Calculated properties

| crystal | space group | theory | electronic density of states at the Fermi level N(EF) [per eV per atom] |
|---|---|---|---|
| tetragonal Al5ScY4 | P4/mmm | r2SCAN | 0.34 |